Calculated properties

We ran LDA on SrRu2O6 (space group #162) and found that its cell volume (Z = 1) is 117.0 Å³ and its volume per atom is 13.00 Å³.